Simulation summary

Ta2Ti2GeSi [P4mm] by HSE06 hybrid DFT -> volume 16 Å^3/atom
Cd₃SSeTe [Imm2] by MACE-MPA-0 (machine-learned potential) -> volume 31 Å^3/atom